We ran r2SCAN on RbAgH2 (I-42d) and found that its mean atoms-in-molecules (AIM) basin volume for Rb is 26.7 Å3, its mean atoms-in-molecules (AIM) basin volume for Ag is 25.4 Å3 and its mean atoms-in-molecules (AIM) basin volume for H is 8.9 Å3.